| Formula | Symmetry | Functional | Cell volume per atom [Å³/atom] |
|---|---|---|---|
| Hg4 Mg1 S1 Te4 | Cm, monoclinic | r2SCAN | 33.2 |
| Co6 Sn6 Zr1 | P6/mmm, hexagonal | r2SCAN | 16.3 |
| Hf3 Mo2 Si4 | P212121, orthorhombic | r2SCAN | 16.1 |
| C12H8Cl2N2Pb | C2/c, monoclinic | r2SCAN+rVV10 | 12.4 |